Computed values

DFT-r2SCAN run on CaAuSi (space group P-6m2, No. 187) finished: real part of the dielectric constant at a wavelength of 633 nm = -5.8, ε″(633 nm) = 8.2
DFT-r2SCAN run on Sc5Pd6Cu (space group Immm, No. 71) finished: real part of the dielectric constant at a wavelength of 633 nm = -3.1, ε″(633 nm) = 6.4
DFT-r2SCAN run on CrFeRh2 (space group I-4m2) finished: real part of the dielectric constant at a wavelength of 633 nm = -4.0, ε″(633 nm) = 38
DFT-r2SCAN run on Zr4C3As (space group P63/mmc) finished: real part of the dielectric constant at a wavelength of 633 nm = 5.1, ε″(633 nm) = 12
DFT-r2SCAN run on Zr6Zn5Al (space group Immm, No. 71) finished: real part of the dielectric constant at a wavelength of 633 nm = 7.7, ε″(633 nm) = 30
DFT-r2SCAN run on LaYAu2Ga2 (space group P-3m1) finished: real part of the dielectric constant at a wavelength of 633 nm = -1.7, ε″(633 nm) = 16
DFT-r2SCAN run on Sr2IrPtIn4 (space group Amm2, No. 38) finished: real part of the dielectric constant at a wavelength of 633 nm = -2.9, ε″(633 nm) = 12
DFT-r2SCAN run on Hf2NbAu (space group P4/mmm, No. 123) finished: real part of the dielectric constant at a wavelength of 633 nm = -2.9, ε″(633 nm) = 19
DFT-r2SCAN run on HoRuGe (space group Pnma, No. 62) finished: real part of the dielectric constant at a wavelength of 633 nm = 2.2, ε″(633 nm) = 17
DFT-r2SCAN run on NbVW2 (space group F-43m, No. 216) finished: real part of the dielectric constant at a wavelength of 633 nm = 1.8, ε″(633 nm) = 24
DFT-r2SCAN run on TaNb3Ga2 (space group Cmmm) finished: real part of the dielectric constant at a wavelength of 633 nm = 2.2, ε″(633 nm) = 28
DFT-r2SCAN run on ScGa2 (space group Cmmm, No. 65) finished: real part of the dielectric constant at a wavelength of 633 nm = -4.0, ε″(633 nm) = 29
DFT-r2SCAN run on CoGa2Al (space group Cmcm, No. 63) finished: real part of the dielectric constant at a wavelength of 633 nm = 14, ε″(633 nm) = 29
DFT-r2SCAN run on TaPd5Zn (space group P4/mmm) finished: real part of the dielectric constant at a wavelength of 633 nm = 25, ε″(633 nm) = 35
DFT-r2SCAN run on LaIr2Al5 (space group Immm) finished: real part of the dielectric constant at a wavelength of 633 nm = -4.1, ε″(633 nm) = 15
DFT-r2SCAN run on SmCoGe2 (space group Cmcm, No. 63) finished: real part of the dielectric constant at a wavelength of 633 nm = 2.9, ε″(633 nm) = 12
DFT-r2SCAN run on Ba2Pd3Ga (space group Cmcm) finished: real part of the dielectric constant at a wavelength of 633 nm = 2.3, ε″(633 nm) = 15
DFT-r2SCAN run on ZrTaB3 (space group Cmcm, No. 63) finished: real part of the dielectric constant at a wavelength of 633 nm = 3.0, ε″(633 nm) = 21
DFT-r2SCAN run on Ca8PtAu2 (space group C2/m, No. 12) finished: real part of the dielectric constant at a wavelength of 633 nm = -8.8, ε″(633 nm) = 8.9
DFT-r2SCAN run on SrCaY2 (space group P4mm, No. 99) finished: real part of the dielectric constant at a wavelength of 633 nm = -8.1, ε″(633 nm) = 12
DFT-r2SCAN run on Ca3RhN3 (space group Cmcm, No. 63) finished: real part of the dielectric constant at a wavelength of 633 nm = 7.9, ε″(633 nm) = 4.5
DFT-r2SCAN run on Ta5W4Rh (space group P4/mmm) finished: real part of the dielectric constant at a wavelength of 633 nm = -5.6, ε″(633 nm) = 21
DFT-r2SCAN run on Sc2Hf2N3 (space group C2/m) finished: real part of the dielectric constant at a wavelength of 633 nm = 1.7, ε″(633 nm) = 17
r2SCAN+rVV10 run on La3Te2S (space group P-3m1, No. 164) finished: real part of the dielectric constant at a wavelength of 633 nm = -0.15, ε″(633 nm) = 3.3
DFT-r2SCAN run on HfGa (space group I41/amd, No. 141) finished: real part of the dielectric constant at a wavelength of 633 nm = -0.07, ε″(633 nm) = 15
r2SCAN+rVV10 run on AuSn2Bi (space group Cmcm) finished: real part of the dielectric constant at a wavelength of 633 nm = -17, ε″(633 nm) = 28
DFT-r2SCAN run on Mg2Al (space group Cmcm, No. 63) finished: real part of the dielectric constant at a wavelength of 633 nm = -36, ε″(633 nm) = 18
DFT-r2SCAN run on neodymium diselenide (NdSe2) (space group P4/nmm, No. 129) finished: real part of the dielectric constant at a wavelength of 633 nm = 1.8, ε″(633 nm) = 1.9
DFT-r2SCAN run on Ti4Zn2CN (space group P-3m1, No. 164) finished: real part of the dielectric constant at a wavelength of 633 nm = 1.8, ε″(633 nm) = 14
DFT-r2SCAN run on BaSrAg10 (space group Pmmm, No. 47) finished: real part of the dielectric constant at a wavelength of 633 nm = -13, ε″(633 nm) = 7.4
DFT-r2SCAN run on Sc3Au4Zn (space group P4/mmm, No. 123) finished: real part of the dielectric constant at a wavelength of 633 nm = -2.4, ε″(633 nm) = 14
DFT-r2SCAN run on LaRhBi (space group Pnma, No. 62) finished: real part of the dielectric constant at a wavelength of 633 nm = 8.2, ε″(633 nm) = 13